DFT results

| Crystal | Symmetry | Theory | Result |
|---|---|---|---|
| AgIn8Ga2 | Immm | r2SCAN meta-GGA | volume of the conventional unit cell 533.7 Å³; number of atoms in the cell 22 |
| TiSi2O6 | C222 | DFT (PBE) | volume of the conventional unit cell 290.6 Å³; number of formula units Z 2 |
| Ba2NiSbO6 | Fm-3m | r2SCAN meta-GGA | volume of the conventional unit cell (40 atoms) 516.2 Å³; volume per atom 12.90 Å³ |
| Fe2PtPd | Pmmm | DFT (PBEsol) | volume of the conventional unit cell (4 atoms) 53.18 Å³ |
| Bi2HgF8 | R-3m | r2SCAN meta-GGA | volume of the conventional unit cell (hexagonal axes) 442.2 Å³; number of atoms in the cell 33 |
| KB3O5 | P2_1/c | r2SCAN meta-GGA | volume of the conventional unit cell 1300 Å³; number of atoms in the cell 108 |
| Cd3HgBi4As4 | P3m1 | HSE06 hybrid DFT | volume of the conventional unit cell 324.0 Å³; number of formula units Z 1 |
| layered perovskite Sr2Nb2O7 | Cmc2_1 | DFT (PBEsol) | volume of the conventional unit cell 604.2 Å³; number of atoms in the cell 44 |
| Ir3Ge7 | Im-3m | DFT (PBEsol) | volume of the conventional unit cell 653.2 Å³; number of formula units Z 4 |
| NaLaTe2O6 | C2/c | r2SCAN meta-GGA | volume of the conventional unit cell 602.4 Å³; number of atoms in the cell 40 |
| Co4Ni | Immm | PET-OMat-S (machine-learned potential) | volume of the conventional unit cell 108.2 Å³; number of atoms in the cell 10; volume per atom 10.82 Å³ |
| A15 Ta3Sn | - | r2SCAN meta-GGA | volume of the conventional unit cell (Z = 2) 148.4 Å³ |
| PbSi7 | Pm | DFT (PBEsol) | volume of the conventional unit cell 175.3 Å³; number of formula units Z 1 |
| Ni2MnTeO6 | R3 | r2SCAN+U | volume of the conventional unit cell (hexagonal axes) 323.7 Å³; number of formula units Z 3 |
| PtPdNi2Si4 | Pm | PW91 | volume of the conventional unit cell (8 atoms) 111.1 Å³; volume per atom 13.89 Å³ |
| galena (PbS) | - | HISS | volume of the conventional unit cell (Z = 4) 210.6 Å³ |
| WMo3N4 | P-6m2 | SevenNet-0 (machine-learned potential) | volume of the conventional unit cell 81.99 Å³; number of formula units Z 1 |
| PaB2 | P6/mmm | DFT (PBE) | volume of the conventional unit cell (Z = 1) 35.88 Å³ |
| SrAg2GeS2Se2 | C2 | HSE06 hybrid DFT | volume of the conventional unit cell 391.5 Å³; number of formula units Z 2 |
| C15 CaAl2 | Fd-3m | DFT (PBEsol) | volume of the conventional unit cell (24 atoms) 502.3 Å³ |
| CdSnO3 | Pnma | r2SCAN+rVV10 | volume of the conventional unit cell 240.2 Å³; number of formula units Z 4; volume per atom 12.01 Å³ |
| Rh5Al2As | Pbam | r2SCAN meta-GGA | volume of the conventional unit cell (16 atoms) 219.4 Å³; volume per atom 13.71 Å³ |
| BaSrSn2S4 | Pc | r2SCAN+rVV10 | volume of the conventional unit cell 439.5 Å³; number of formula units Z 2; volume per atom 27.47 Å³ |
| Na2HCl | P4/mmm | DFT-LDA | volume of the conventional unit cell (Z = 1) 72.94 Å³; volume per atom 18.23 Å³ |
| RbGaH2 | Pnma | HSE06 hybrid DFT | volume of the conventional unit cell (16 atoms) 328.0 Å³ |
| YPtGa2 | Cmcm | r2SCAN meta-GGA | volume of the conventional unit cell (16 atoms) 293.1 Å³; volume per atom 18.32 Å³ |
| rock-salt TmAs | - | DFT (PBEsol) | volume of the conventional unit cell (8 atoms) 180.8 Å³ |
| Ca2CoO4 | Pnma | HSE06 hybrid DFT | volume of the conventional unit cell 406.3 Å³; number of formula units Z 4; volume per atom 14.51 Å³ |
| CsKH2 | P4/mmm | DFT (PBEsol) | volume of the conventional unit cell (4 atoms) 108.6 Å³ |
| AuZnAs | F-43m | r2SCAN meta-GGA | volume of the conventional unit cell (12 atoms) 232.7 Å³; volume per atom 19.39 Å³ |
| Sn4S7Se | R3m | r2SCAN meta-GGA | volume of the conventional unit cell (hexagonal axes) 868.2 Å³; number of formula units Z 3 |
| YAgGe | P6_3mc | r2SCAN meta-GGA | volume of the conventional unit cell 126.4 Å³; number of formula units Z 2; volume per atom 21.07 Å³ |